{"compound": "hexagonal O3W", "space_group": "P6/mmm", "method": "HSE06 + spin-orbit coupling", "intrinsic Seebeck coefficient along the a axis at 900 K [μV/K]": -705, "thermoelectric power of the undoped crystal parallel to the c axis at 900 K [μV/K]": -720}
{"compound": "MnAgAu4Al2", "space_group": "R-3m", "method": "DFT (r2SCAN)", "enthalpy of formation [eV atom⁻¹]": -0.28}
{"compound": "AuF3Zn", "space_group": "Pmma", "method": "DFT (r2SCAN)", "mean atomic volume [Å³ per atom]": 14.8}
{"compound": "BaCuErS3", "space_group": "Cmcm", "method": "DFT (r2SCAN)", "average Bader charge of Ba [e]": 1.49, "average Bader charge of Er [e]": 1.95, "average Bader charge of Cu [e]": 0.41, "average Bader charge of S [e]": -1.28}
{"compound": "Hf2RhTa2", "space_group": "I4/mmm", "method": "DFT (r2SCAN)", "Hf 5d PDOS at EF (states/eV/Hf atom)": 0.77, "Ta 5d PDOS at EF (states/eV/Ta atom)": 0.99, "Rh 4d PDOS at EF (states/eV/Rh atom)": 0.43}
{"compound": "Li2O4S", "space_group": "Cmcm", "method": "DFT (r2SCAN)", "average Bader charge of Li [e]": 0.92, "average Bader charge of S [e]": 4.08, "average Bader charge of O [e]": -1.48}
{"compound": "Tl2LaHoS4", "space_group": "P2/m", "method": "r²SCAN+rVV10 shifted to the HSE06 gap", "b-axis refractive index at 589 nm": 2.73, "RI at 589 nm (along a)": 2.74, "refractive index along c* at a wavelength of 589 nm": 2.80}
{"compound": "Ca2OSb2Sr2", "space_group": "I4/mmm", "system": "at 600 K", "method": "r²SCAN+rVV10", "3rd-order/2nd-order force ratio in percent for thermal displacements with classical statistics": 22, "100 × τ_4ph⁻¹/τ_total⁻¹ for heat-carrying modes": 22, "tunnelling contribution as a percentage of thermal conductivity": 9}